Simulation summary

triclinic Ba4PdPt3Si4 (space group #1); r2SCAN; volume 26 Å³ per atom
tetragonal ordered W0.8Mo0.2 (space group #87); r2SCAN; volume 16 Å³ per atom
Sc3Sn (space group Pmmn); r2SCAN; volume 23 Å³ per atom
ZrPtS3Se (space group Cm); rev-vdW-DF2; volume 21 Å³ per atom